ZnSnAsP (I212121), uniaxial strain ∥ [100]: +3.6% | HSE | maximum first-shell bond length around phosphorus: 2.542 Å | average Poisson strain: -1.136 %